CoGeTe3 [R-3]
functional: r²SCAN+rVV10
quadrupole coupling size (Ge): 33.8 MHz
highest NQR line (Ge): 5.63 MHz
field gradient Vzz (Te): 37.7 ×10²¹ V/m²
field gradient's asymmetry (Te): 0.47

Rb2MoCl6 [R-3m]
functional: r²SCAN+U+rVV10
quadrupole coupling size (Mo): 8.40 MHz
highest NQR line (Mo): 2.52 MHz
field gradient Vzz (Cl): 11.0 ×10²¹ V/m²
field gradient's asymmetry (Cl): 0.37
quadrupole coupling size (Cl): 21.6 MHz
highest NQR line (Cl): 11.1 MHz

ScIn2NpO8 [Cmmm]
functional: r2SCAN
quadrupole coupling size (In): 219 MHz
highest NQR line (In): 35.6 MHz

InSn3Bi [Pnma]
functional: r²SCAN+rVV10
quadrupole coupling size (Bi): 273 MHz
highest NQR line (Bi): 44.8 MHz

MgCoCu [Imma]
functional: r2SCAN
quadrupole coupling size (Co): 35.6 MHz
highest NQR line (Co): 7.14 MHz
field gradient Vzz (Cu): -6.23 ×10²¹ V/m²
field gradient's asymmetry (Cu): 0.05
quadrupole coupling size (Cu): 33.2 MHz
highest NQR line (Cu): 16.6 MHz

C10H13BrO4S [P-1]
functional: r²SCAN+rVV10
quadrupole coupling size (Br): 571 MHz
highest NQR line (Br): 286 MHz

NaHP2O6 [C2/c]
functional: r2SCAN
quadrupole coupling size (H): 0.040 MHz
highest NQR line (H): 0.033 MHz
field gradient Vzz (P): -7.84 ×10²¹ V/m²
field gradient's asymmetry (P): 0.51

C13H11BrN2O [P-1]
functional: r²SCAN+rVV10
quadrupole coupling size (Br): 555 MHz
highest NQR line (Br): 278 MHz

RuI2Cl [Amm2]
functional: r²SCAN+rVV10
quadrupole coupling size (Cl): 40.0 MHz
highest NQR line (Cl): 20.0 MHz

FeRhCu [P4/nmm]
functional: r2SCAN
quadrupole coupling size (Cu): 2.60 MHz
highest NQR line (Cu): 1.30 MHz

RbCeNiF6 [P-31c]
functional: r²SCAN+U
quadrupole coupling size (Ni): 0.649 MHz
highest NQR line (Ni): 0.325 MHz
field gradient Vzz (F): 5.00 ×10²¹ V/m²
field gradient's asymmetry (F): 0.32

TiVCu [P4/nmm]
functional: r2SCAN
quadrupole coupling size (V): 2.41 MHz
highest NQR line (V): 0.513 MHz
field gradient Vzz (Cu): -0.82 ×10²¹ V/m²
field gradient's asymmetry (Cu): 0.34
quadrupole coupling size (Cu): 4.37 MHz
highest NQR line (Cu): 2.23 MHz

h-boron nitride [P63/mmc]
functional: r²SCAN+rVV10
quadrupole coupling size (N): 0.066 MHz
highest NQR line (N): 0.049 MHz

perovskite LaZrO2N
functional: r2SCAN
quadrupole coupling size (Zr): 37.1 MHz
highest NQR line (Zr): 11.1 MHz
field gradient Vzz (O): 1.39 ×10²¹ V/m²
field gradient's asymmetry (O): 0.30
quadrupole coupling size (O): 0.858 MHz
highest NQR line (O): 0.253 MHz

CaMnAmTiO6 [Pc]
functional: r²SCAN+U
quadrupole coupling size (Mn): 40.9 MHz
highest NQR line (Mn): 11.3 MHz
field gradient Vzz (Ti): -4.14 ×10²¹ V/m²
field gradient's asymmetry (Ti): 0.18
quadrupole coupling size (Ti): 24.7 MHz
highest NQR line (Ti): 5.29 MHz

indium iodate (In(IO3)3) [R-3]
functional: r²SCAN+rVV10
quadrupole coupling size (I): 970 MHz
highest NQR line (I): 290 MHz

SrCaZnGa [Amm2]
functional: r2SCAN
quadrupole coupling size (Ca): 1.22 MHz
highest NQR line (Ca): 0.261 MHz
field gradient Vzz (Zn): 7.12 ×10²¹ V/m²
field gradient's asymmetry (Zn): 0.64
quadrupole coupling size (Zn): 21.0 MHz
highest NQR line (Zn): 5.89 MHz

Ca2La4Sb3N2 [I4/mmm]
functional: r²SCAN+rVV10
quadrupole coupling size (La): 124 MHz
highest NQR line (La): 26.0 MHz
field gradient Vzz (N): 1.77 ×10²¹ V/m²
field gradient's asymmetry (N): 0.00
quadrupole coupling size (N): 0.872 MHz
highest NQR line (N): 0.654 MHz

C13H18ClNO2 [P-1]
functional: r²SCAN+rVV10
quadrupole coupling size (Cl): 68.3 MHz
highest NQR line (Cl): 34.2 MHz

K3ReO4 [I-42m]
functional: r2SCAN
quadrupole coupling size (O): 4.27 MHz
highest NQR line (O): 1.28 MHz

Hf3Ti2As3 [P63/mcm]
functional: r2SCAN
quadrupole coupling size (Ti): 11.2 MHz
highest NQR line (Ti): 2.39 MHz
field gradient Vzz (As): 5.13 ×10²¹ V/m²
field gradient's asymmetry (As): 0.22
quadrupole coupling size (As): 38.6 MHz
highest NQR line (As): 19.4 MHz

Hf2CoB2 [Cmmm]
functional: r2SCAN
quadrupole coupling size (Co): 6.28 MHz
highest NQR line (Co): 1.30 MHz
field gradient Vzz (B): 0.27 ×10²¹ V/m²
field gradient's asymmetry (B): 0.36
quadrupole coupling size (B): 0.262 MHz
highest NQR line (B): 0.134 MHz

BaPdAuSn2 [P4/nmm]
functional: r2SCAN
quadrupole coupling size (Pd): 87.9 MHz
highest NQR line (Pd): 26.4 MHz

K3Na3SrI8 [R-3m]
functional: r²SCAN+rVV10
quadrupole coupling size (Na): 0.120 MHz
highest NQR line (Na): 0.063 MHz
field gradient Vzz (Sr): 0.80 ×10²¹ V/m²
field gradient's asymmetry (Sr): 0.00
quadrupole coupling size (Sr): 5.92 MHz
highest NQR line (Sr): 0.987 MHz

MgHfTeO6 [P-31c]
functional: r2SCAN
quadrupole coupling size (O): 6.54 MHz
highest NQR line (O): 1.90 MHz

CaZnSiO4 [Cmcm]
functional: r2SCAN
quadrupole coupling size (Zn): 22.6 MHz
highest NQR line (Zn): 6.17 MHz
field gradient Vzz (Si): 1.07 ×10²¹ V/m²
field gradient's asymmetry (Si): 0.91

hafnium digermanide (HfGe2) [Fddd]
functional: r2SCAN
quadrupole coupling size (Ge): 56.9 MHz
highest NQR line (Ge): 9.37 MHz

Sr2Zn3InGa4 [P-4m2]
functional: r2SCAN
quadrupole coupling size (In): 130 MHz
highest NQR line (In): 21.6 MHz

Ti2Fe2Ru2GaAl [P-4m2]
functional: r2SCAN
quadrupole coupling size (Al): 0.586 MHz
highest NQR line (Al): 0.156 MHz

Y2GeNbN5 [Cmc21]
functional: r2SCAN
quadrupole coupling size (Nb): 31.2 MHz
highest NQR line (Nb): 5.02 MHz

Ta2PdPt [Cmmm]
functional: r2SCAN
quadrupole coupling size (Pd): 77.0 MHz
highest NQR line (Pd): 23.0 MHz

HgVSbCl6 [P312]
functional: r²SCAN+U+rVV10
quadrupole coupling size (Sb): 30.0 MHz
highest NQR line (Sb): 9.00 MHz
field gradient Vzz (Cl): -10.8 ×10²¹ V/m²
field gradient's asymmetry (Cl): 0.48
quadrupole coupling size (Cl): 21.4 MHz
highest NQR line (Cl): 11.1 MHz